Computed values

Sr2Hf2ZrO8 in C2/m, monoclinic by GGA-PBEsol → directionally averaged hole effective mass (harmonic mean) 2.395 m_e
BaSrIn2Al2 in P4mm, tetragonal by HSE → volume per atom 30.2 Å^3/atom